Computed values

When amorphous Si78N17O5 at 2.291 g/cm³ is calculated with r²SCAN+rVV10 (remark: a learned potential made the glass), the harmonic lattice specific heat CV at 500 K is 0.875 kJ/(kg K) and the harmonic lattice specific heat CV at 600 K is 0.907 kJ/(kg K).
We ran DFT-r2SCAN on Sn2Pd9Ca (P4/mmm, No. 123) and found that its reflectivity at 450 nm is 60 %, its reflectivity at 550 nm is 61 %, its reflectivity at 633 nm is 64 % and its reflectivity at 650 nm is 64 %.
In the lab, the interface of InP with CdS shows a conduction band offset of 0.3 eV (CdS's edge is the higher, (110) face, crystalline CdS on InP(110), photoemission). When InP/CdS on InP(110) is calculated with HSE06 + SOC (remark: this method failed a lab check: barrier for electrons), the CBO (CdS relative to InP) is -0.207 eV.
We ran DFT-r2SCAN on SrCo3Si2 (P6/mmm) and found that its worst-axis ρ0λ is 33.4 ×10⁻¹⁶ Ω m².
When Ga3AuSr2Ge4 (P-4m2, No. 115) is calculated with DFT-r2SCAN, the real part of the dielectric function at 633 nm is 3.3 and the absorptive part ε2 of the complex permittivity for 633 nm light is 23.
When a Mn_Ag^{0} center in AgPd9Mn2 (P4/mmm, No. 123) (periodic cell with 48 atoms) is calculated with PBEsol+DMFT, the long-time d-shell moment in the paramagnet (maximum over sites) is 4.182 μB and the largest instantaneous d-shell magnetic moment is 4.253 μB.
When Ti2KBr8 (P-1, No. 2) is calculated with DFT-HSE06, the magnitude of the largest Ti magnetic moment within atomic spheres is 0.83 μB.
When PdNbTi2 (P4/mmm, No. 123) is calculated with DFT-r2SCAN, the D(EF) is 0.78 per eV per atom.
We ran Boltzmann equation in r²SCAN on SnZnP2O7 (P-1, No. 2) and found that its coherence fraction κC/(κP + κC) at 300 K from r2SCAN BTE calculations is 22.01 %, its κL,max/κL,min (r2SCAN, 300 K) is 2, its lattice thermal conductivity along the least conductive direction at 300 K (r2SCAN) is 1.07 W m⁻¹ K⁻¹, its r2SCAN average phonon linewidth-to-frequency ratio at 300 K is 3.8 % and its isotropic average of the lattice thermal conductivity tensor at 300 K (Boltzmann transport, r2SCAN meta-GGA) is 1.48 W m⁻¹ K⁻¹.
We ran DFT-r2SCAN on Al2InRhSc3Ge2 (Amm2, No. 38) and found that its elastic stiffness constant C11 is 192 GPa, its elastic stiffness constant C12 is 69.0 GPa, its elastic stiffness constant C13 is 72.8 GPa, its elastic stiffness constant C22 is 184 GPa, its elastic stiffness constant C23 is 56.7 GPa and its elastic stiffness constant C33 is 199 GPa.
We ran r²SCAN+rVV10 on a-Sb18Ge14Te51Se17 (remark: a learned potential made the glass) and found that its harmonic lattice specific heat CV at 500 K is 0.223 kJ/(kg K) and its harmonic lattice specific heat CV at 600 K is 0.224 kJ/(kg K).
When AmSe (Fm-3m) is calculated with r²SCAN+rVV10, the spontaneous magnetization is 1.51 T and the spin polarization of the density of states at the Fermi level is 66 %.